Calculated properties

band alignment in G0W0 (on r2SCAN's bands) run on Tl8Al4Si2Te3Se11 (P1), (-112) surface finished: surface ionisation energy by G0W0 = 6.35 eV, surface electron affinity by G0W0 at the most stable face = 4.58 eV